When CsNiF₄ (#123) is calculated with r2SCAN+U, the conventional cell volume (6 atoms) is 93.42 Å³.

When Mg4VO5 (R-3m) is calculated with r2SCANh, the unit cell volume (hexagonal axes, Z = 3) is 280.2 Å³.

When RbNaGe₂H₆ (#6) is calculated with PET-OMat-S (machine-learned potential) (remark: doubtful: it relaxed to a cell whose proportions differ from the given one's by over 8%), the unit cell volume is 189.1 Å³ and the number of formula units Z is 1.

We ran TM on ordered Ga₀.₇₅Al₀.₂₅As₀.₂₅Sb₀.₅P₀.₂₅ (#6) (remark: doubtful: the cell isn't fully relaxed) and found that its unit cell volume (8 atoms) is 196.4 Å³.

We ran SevenNet-l3i5 (machine-learned potential) on Mg₄Ag₃Ge (#166) and found that its cell volume V (hexagonal axes) is 452.2 Å³ and its number of atoms in the cell is 24.

We ran DFT (LDA) on Sr4O3 (P-43m) and found that its unit cell volume is 172.8 Å³, its number of atoms in the cell is 7 and its volume per atom is 24.69 Å³.

When RbTaO3 (Pm-3m) is calculated with DFT-PBEsol, the unit cell volume (5 atoms) is 65.12 Å³.

We ran DFT-PBEsol on Ta2Nb3W (Cmmm) and found that its volume of the unit cell (12 atoms) is 206.3 Å³.

We ran DFT-r2SCAN on NbAl₂C₂ (#166) and found that its volume of the conventional unit cell (hexagonal axes) is 178.4 Å³ and its number of atoms in the cell is 15.

We ran HISS on InAl₃P₂Sb₂ (#156) and found that its unit-cell volume is 205.8 Å³, its number of formula units Z is 1 and its volume per atom is 25.73 Å³.

When RuCuAl₄ (#124) is calculated with PET-MAD-S 1.6 (machine-learned potential) (remark: doubtful), the volume of the conventional unit cell is 197.2 Å³ and the number of atoms in the cell is 12.

When MgTa2S4 (Imm2) is calculated with DFT-PBEsol, the volume of the unit cell is 251.6 Å³ and the number of atoms in the cell is 14.